{"formula": "strontium aluminum fluoride", "sg": "P2₁/c", "xc": "HSE", "theoretical direct band gap [eV]": 9.83, "theoretical band gap with SOC [eV]": 9.82}
{"formula": "La5Pd5Ag2", "sg": "C2/m", "xc": "r²SCAN", "unscreened intraband plasma energy [eV]": 2.74, "minimum unscreened ħω_p over polarizations [eV]": 2.20, "lowest plasmon energy ħω_pl [eV]": 10.20, "LSPR quality factor −ε′/ε″ (λ = 633 nm)": 0.06, "total solar absorptance of an opaque surface [%]": 46, "T_lum (film thickness 10 nm) [%]": 35}
{"formula": "WSeS", "sg": "P-6m2", "case": "Se vacancy, in the growth that favours it most", "xc": "r2SCAN+rVV10 with HSE06 band edges", "charge-state 0 formation energy (EF at the VB maximum) [eV]": 1.84, "charge-state -1 formation energy (EF at the VB maximum) [eV]": 3.29, "charge-state -2 formation energy (EF at the VB maximum) [eV]": 5.07}
{"formula": "BiGaCr₂S₆", "sg": "P2₁/m", "xc": "r2SCAN shifted to the HSE06 gap", "n(589 nm) nearly ⊥ ab": 3.29, "refractive index at 589 nm in a direction 3° from the a axis": 3.35, "refractive index at 589 nm for light polarized along b": 3.47}
{"formula": "Sr₂Ag₅In₄", "sg": "Fmmm", "xc": "r²SCAN", "unscreened intraband plasma energy [eV]": 3.62, "minimum unscreened ħω_p over polarizations [eV]": 3.39, "lowest plasmon energy ħω_pl [eV]": 8.82, "LSPR quality factor −ε′/ε″ (λ = 633 nm)": 0.48, "total solar absorptance of an opaque surface [%]": 35, "T_lum (film thickness 10 nm) [%]": 25}
{"formula": "TaGa2", "sg": "I41/amd", "xc": "r²SCAN", "imaginary part of the interband dielectric function at 3 eV": 15, "imaginary part of the interband dielectric function at 5 eV": 14}
{"formula": "Ba₂SrAl₂As₄", "sg": "P1̄", "case": "neutral vacant aluminum site (VAl), cell size N_atoms = 36", "xc": "r²SCAN", "remark": "doubtful", "net μ_spin per cell [Bohr magnetons]": 0.497, "largest atomic spin magnetic moment [Bohr magnetons]": 0.055}
{"formula": "Sr₃O(OH)₄", "sg": "P3̄m1", "xc": "r2SCAN + SOC", "SOC-induced valence-band spin splitting [meV]": 0.00, "linear spin-splitting coefficient for holes [eV Å]": 0.00, "spin splitting ΔCB [meV]": 0.00, "k-linear conduction-band spin-splitting coefficient [eV Å]": 0.00}
{"formula": "Ag₃GaAl₄", "sg": "Pmn2₁", "xc": "r²SCAN", "absorption cross section per unit volume of a small sphere in water from 400 to 700 nm [μm²/μm³]": 7.9, "absorption cross section per unit volume of a small sphere in water from 700 to 1350 nm [μm²/μm³]": 2.2}
{"formula": "C₂₄H₁₆Cu₂FeI₄N₈", "sg": "P1̄", "xc": "HSE", "theoretical bandgap [eV]": 3.1}
{"formula": "Ca2MoO5", "sg": "C2", "case": "(100) surface, 4.3 Å film", "xc": "HSEsol", "theoretical bandgap [eV]": 3.9}
{"formula": "Cu₃O₂(SO₄)", "sg": "P2₁", "xc": "HSE", "maximum absolute site-projected moment within Cu spheres [Bohr magnetons]": 0.71}